DFT results

[DFT (r2SCAN)] beta-Li2SO4 (P21/c, No. 14): highest polar longitudinal optical phonon frequency = 1227 cm-1
[DFT (r2SCAN)] Mg2GeSiN4 (Pmn21): highest polar longitudinal optical phonon frequency = 959 cm-1
[DFT (r2SCAN)] trigonal SrZn2F6 (P-31m, No. 162): highest polar longitudinal optical phonon frequency = 465 cm-1
[DFT (r2SCAN)] KBiO2 (C2/c): highest polar longitudinal optical phonon frequency = 591 cm-1
[DFT (r2SCAN)] monoclinic YZnF5 (C2/c, No. 15): highest polar longitudinal optical phonon frequency = 621 cm-1
[DFT (r2SCAN)] tetragonal Na5Pr4Ge4O16F (I-4, No. 82): highest polar longitudinal optical phonon frequency = 835 cm-1
[DFT (r2SCAN)] monoclinic SrCa5O6 (C2/m, No. 12): highest polar longitudinal optical phonon frequency = 552 cm-1
[DFT (r2SCAN)] cubic Li4Ga3Si3O12Cl (P-43n, No. 218): highest polar longitudinal optical phonon frequency = 1012 cm-1
[r²SCAN and r²SCAN+rVV10] BeSiSb2 (I-42d): highest polar longitudinal optical phonon frequency = 503 cm-1
[r²SCAN+U and HSE06] SmCrO4 (I4122): highest polar longitudinal optical phonon frequency = 943 cm-1
[r²SCAN+U and HSE06] NiAlCrO4 (P4122): highest polar longitudinal optical phonon frequency = 825 cm-1
[r²SCAN+U and HSE06] NaFe(SO4)2 (C2/m): highest polar longitudinal optical phonon frequency = 1313 cm-1
[DFT (r2SCAN)] rhombohedral SrCaF4 (R-3m, No. 166): highest polar longitudinal optical phonon frequency = 443 cm-1
[r²SCAN+U and HSE06] monoclinic UMo5O16 (P2, No. 3): highest polar longitudinal optical phonon frequency = 1023 cm-1
[DFT (r2SCAN)] Mg3ZnO4 (Cm): highest polar longitudinal optical phonon frequency = 702 cm-1
[r²SCAN and r²SCAN+rVV10] orthorhombic Mg2CdZn2Se5 (Imm2, No. 44): highest polar longitudinal optical phonon frequency = 327 cm-1